Computed values

Task: estimate the r2SCAN result for Y₄GeSe₂S (P2/m).
Answer: interband imaginary permittivity ε″ at 3 eV 6.0 and interband imaginary permittivity ε″ at 5 eV 6.3

Q: What does r2SCAN give for Ni₂₀Al₃B₆ (Fm3̄m)?
A: The interband imaginary permittivity ε″ at 0.5 eV is 73, the interband imaginary permittivity ε″ at 0.75 eV is 92, the interband imaginary permittivity ε″ at 1 eV is 50, the interband imaginary permittivity ε″ at 1.25 eV is 33, the interband imaginary permittivity ε″ at 1.5 eV is 25 and the interband imaginary permittivity ε″ at 2 eV is 18.

Task: estimate the r2SCAN result for full-Heusler Co₂ZrGa (Fm3̄m).
Answer: interband imaginary permittivity ε″ at 0.5 eV 16, interband imaginary permittivity ε″ at 0.75 eV 13, interband imaginary permittivity ε″ at 1 eV 14, interband imaginary permittivity ε″ at 1.25 eV 15, interband imaginary permittivity ε″ at 1.5 eV 17 and interband imaginary permittivity ε″ at 2 eV 17

Task: estimate the r2SCAN result for Mg₈Pt₂Cu (C2/m).
Answer: interband imaginary permittivity ε″ at 0.5 eV 87, interband imaginary permittivity ε″ at 0.75 eV 55, interband imaginary permittivity ε″ at 1 eV 40, interband imaginary permittivity ε″ at 1.25 eV 29, interband imaginary permittivity ε″ at 1.5 eV 21 and interband imaginary permittivity ε″ at 2 eV 13

Task: estimate the r2SCAN result for ScMgPt5Si2 (P4/mmm).
Answer: interband imaginary permittivity ε″ at 0.5 eV 54, interband imaginary permittivity ε″ at 0.75 eV 55, interband imaginary permittivity ε″ at 1 eV 45, interband imaginary permittivity ε″ at 1.25 eV 45, interband imaginary permittivity ε″ at 1.5 eV 43 and interband imaginary permittivity ε″ at 2 eV 26

Q: What does r2SCAN give for Zr₄Ga₂Al₉Si (Pmmm)?
A: The interband imaginary permittivity ε″ at 0.5 eV is 34, the interband imaginary permittivity ε″ at 0.75 eV is 24, the interband imaginary permittivity ε″ at 1 eV is 27, the interband imaginary permittivity ε″ at 1.25 eV is 26, the interband imaginary permittivity ε″ at 1.5 eV is 26 and the interband imaginary permittivity ε″ at 2 eV is 32.

Q: What does r2SCAN give for Mg₃TaRh₄ (Pmmm)?
A: The interband imaginary permittivity ε″ at 3 eV is 16 and the interband imaginary permittivity ε″ at 5 eV is 10.

Task: estimate the r2SCAN result for Y3GaO (Pm-3m).
Answer: interband imaginary permittivity ε″ at 0.5 eV 2.0, interband imaginary permittivity ε″ at 0.75 eV 13, interband imaginary permittivity ε″ at 1 eV 17, interband imaginary permittivity ε″ at 1.25 eV 11, interband imaginary permittivity ε″ at 1.5 eV 17 and interband imaginary permittivity ε″ at 2 eV 25

Q: What does r2SCAN give for Y6GeP2Se3 (C2/m)?
A: The interband imaginary permittivity ε″ at 0.5 eV is 3.7, the interband imaginary permittivity ε″ at 0.75 eV is 1.2, the interband imaginary permittivity ε″ at 1 eV is 1.5, the interband imaginary permittivity ε″ at 1.25 eV is 2.5, the interband imaginary permittivity ε″ at 1.5 eV is 3.3 and the interband imaginary permittivity ε″ at 2 eV is 6.0.

Q: What does r2SCAN give for Pd₃CuGa₄ (R3)?
A: The interband imaginary permittivity ε″ at 0.5 eV is 20, the interband imaginary permittivity ε″ at 0.75 eV is 24, the interband imaginary permittivity ε″ at 1 eV is 26, the interband imaginary permittivity ε″ at 1.25 eV is 25, the interband imaginary permittivity ε″ at 1.5 eV is 27 and the interband imaginary permittivity ε″ at 2 eV is 32.

Task: estimate the r2SCAN result for TiVMoMn (P4mm).
Answer: interband imaginary permittivity ε″ at 3 eV 20 and interband imaginary permittivity ε″ at 5 eV 13

Q: What does r2SCAN give for Y₆Rh₂Al (Immm)?
A: The interband imaginary permittivity ε″ at 0.5 eV is 54, the interband imaginary permittivity ε″ at 0.75 eV is 44, the interband imaginary permittivity ε″ at 1 eV is 38, the interband imaginary permittivity ε″ at 1.25 eV is 31, the interband imaginary permittivity ε″ at 1.5 eV is 27 and the interband imaginary permittivity ε″ at 2 eV is 19.

Q: What does r2SCAN give for Sc2Pd2Ge (C2/c)?
A: The interband imaginary permittivity ε″ at 3 eV is 12 and the interband imaginary permittivity ε″ at 5 eV is 9.5.

Task: estimate the r2SCAN result for Rh₄IrIn₅ (P4/mmm).
Answer: interband imaginary permittivity ε″ at 3 eV 11 and interband imaginary permittivity ε″ at 5 eV 8.6

Q: What does r2SCAN give for Zr₃Pd₁₂Ag (P4/mmm)?
A: The interband imaginary permittivity ε″ at 0.5 eV is 28, the interband imaginary permittivity ε″ at 0.75 eV is 27, the interband imaginary permittivity ε″ at 1 eV is 13, the interband imaginary permittivity ε″ at 1.25 eV is 9.5, the interband imaginary permittivity ε″ at 1.5 eV is 17 and the interband imaginary permittivity ε″ at 2 eV is 41.

Q: What does r2SCAN give for Y₂NiPt₃Ga₂ (P3m1)?
A: The interband imaginary permittivity ε″ at 3 eV is 8.7 and the interband imaginary permittivity ε″ at 5 eV is 8.3.

Q: What does r2SCAN give for TiMo2Si6 (C222)?
A: The interband imaginary permittivity ε″ at 3 eV is 19 and the interband imaginary permittivity ε″ at 5 eV is 23.

Q: What does r2SCAN give for CaRh₂PdB (P4/mmm)?
A: The interband imaginary permittivity ε″ at 0.5 eV is 22, the interband imaginary permittivity ε″ at 0.75 eV is 16, the interband imaginary permittivity ε″ at 1 eV is 15, the interband imaginary permittivity ε″ at 1.25 eV is 22, the interband imaginary permittivity ε″ at 1.5 eV is 30 and the interband imaginary permittivity ε″ at 2 eV is 25.

Task: estimate the r2SCAN result for Ca₃Au₄Ge₂ (C2/m).
Answer: interband imaginary permittivity ε″ at 0.5 eV 58, interband imaginary permittivity ε″ at 0.75 eV 34, interband imaginary permittivity ε″ at 1 eV 25, interband imaginary permittivity ε″ at 1.25 eV 23, interband imaginary permittivity ε″ at 1.5 eV 20 and interband imaginary permittivity ε″ at 2 eV 16

Q: What does r2SCAN give for SrAu₉In₂ (R3̄m)?
A: The interband imaginary permittivity ε″ at 0.5 eV is 102, the interband imaginary permittivity ε″ at 0.75 eV is 59, the interband imaginary permittivity ε″ at 1 eV is 34, the interband imaginary permittivity ε″ at 1.25 eV is 29, the interband imaginary permittivity ε″ at 1.5 eV is 18 and the interband imaginary permittivity ε″ at 2 eV is 11.

Task: estimate the r2SCAN result for BaMg₃Zn₂ (P6/mmm).
Answer: interband imaginary permittivity ε″ at 0.5 eV 148, interband imaginary permittivity ε″ at 0.75 eV 59, interband imaginary permittivity ε″ at 1 eV 45, interband imaginary permittivity ε″ at 1.25 eV 40, interband imaginary permittivity ε″ at 1.5 eV 26 and interband imaginary permittivity ε″ at 2 eV 12

Q: What does r2SCAN give for MgGaF₆ (Fm3̄m)?
A: The interband imaginary permittivity ε″ at 3 eV is 0.10 and the interband imaginary permittivity ε″ at 5 eV is 0.00.

Q: What does r2SCAN give for Hf₂VIr₃ (R3̄m)?
A: The interband imaginary permittivity ε″ at 3 eV is 21 and the interband imaginary permittivity ε″ at 5 eV is 11.

Task: estimate the r2SCAN result for LaNi₂SnSb (P4/nmm).
Answer: interband imaginary permittivity ε″ at 3 eV 10 and interband imaginary permittivity ε″ at 5 eV 8.7